{"compound": "C5H13N3O5", "space_group": "#4", "method": "r²SCAN+rVV10", "avg. Bader vol. (C) [Å³]": 7.2, "avg. Bader vol. (H) [Å³]": 4.6, "avg. Bader vol. (O) [Å³]": 16.5, "avg. Bader vol. (N) [Å³]": 10.3}
{"compound": "CCdN2", "space_group": "#166", "method": "RPA@r²SCAN", "formation energy per atom [eV per atom]": 0.11}
{"compound": "CuFNaO4S", "space_group": "#15", "method": "r²SCAN+U", "mean-field estimate of the ordering temperature [K]": 64, "Weiss constant θ [K]": -62, "magnon energy bandwidth [meV]": 33, "maximum magnon velocity [km s⁻¹]": 17, "magnon velocity (minimum) [km s⁻¹]": 1.3}
{"compound": "AlPSZn", "space_group": "#31", "method": "DFT-r2SCAN", "shear elastic modulus [GPa]": 43, "E [GPa]": 110}
{"compound": "P10Si7Sr", "space_group": "#1", "system": "Li dopant on a Sr site, under the most favorable growth conditions for the defect", "method": "r²SCAN with HSE06 band edges", "defect formation energy at mid-gap [eV]": 1.13}
{"compound": "amorphous Cu75La25", "method": "DFT-r2SCAN", "remark": "a learned potential made the glass", "volumetric mass density [g cm⁻³]": 7.61}
{"compound": "Zr6RuBi2", "space_group": "P-62m", "method": "DFT-r2SCAN", "Bi 6p PDOS per atom integrated over occupied states": 3.6, "centroid of the occupied Bi 6p PDOS (EF = 0) [eV]": -3.52}
{"compound": "Be2Mg3Se2Te3", "space_group": "#160", "method": "PET-OMat-S (machine-learned potential)", "VRH shear modulus G [GPa]": 17.58, "Young's modulus (Voigt–Reuss–Hill average) [GPa]": 46.45, "single-crystal elastic constant C11 [GPa]": 64.63, "single-crystal elastic constant C12 [GPa]": 29.89, "single-crystal elastic constant C13 [GPa]": 27.79, "single-crystal elastic constant C33 [GPa]": 92.23}
{"compound": "ClTe2TlU", "space_group": "#11", "method": "r²SCAN+rVV10", "formation energy per atom [eV per atom]": -1.07}
{"compound": "CaCu2Y", "space_group": "#123", "method": "DFT-r2SCAN", "electric field gradient Vzz at Cu [×10²¹ V/m²]": -1.63, "Cu quadrupolar asymmetry parameter ηQ": 0.00, "unsigned quadrupole coupling constant (QCC) of Cu [MHz]": 8.70, "highest nuclear quadrupole resonance frequency of copper [MHz]": 4.35}
{"compound": "Ba2InSn8", "space_group": "#2", "method": "DFT-r2SCAN", "volume [Å³ per atom]": 31.9}
{"compound": "Ca5N3", "space_group": "#12", "method": "r²SCAN+rVV10", "crystal density [g cm⁻³]": 2.40, "decomposition energy ΔEd (compound minus competing phases) [meV atom⁻¹]": 56, "crystal binding energy relative to isolated atoms [eV per atom]": 4.10, "electronic DOS g(EF) [per eV per atom]": 0.17}